Calculated properties

| formula | symmetry | system | theory | remark | mean Fermi velocity [10⁵ m/s] |
|---|---|---|---|---|---|
| Ti$_{3}$Au | I4/mmm, no. 139 | - | PBEsol | doubtful | 1.804 |
| LaBr2 | R3m | -1.2% biaxial strain in the (0001) plane | LDA | - | 1.129 |
| NbAl | Fd$\bar{3}$m, no. 227 | on the lattice of WAl | HSE06 | doubtful | 6.019 |
| Zn2PtAg | P4/mmm | - | r²SCAN-L | doubtful | 9.320 |
| NbAu2 | P6/mmm | -1.5% biaxial strain in the (11-20) plane | LDA | doubtful | 5.696 |
| MgSn$_{3}$ | Pm$\bar{3}$m, no. 221 | - | PBEsol | doubtful | 8.247 |
| PdNiAuIn | Pmmm, no. 47 | - | r2SCAN | doubtful | 4.230 |
| ZrZnPbAl | Pmmm, no. 47 | -0.8% biaxial strain in the (001) plane | optB86b-vdW | doubtful | 5.756 |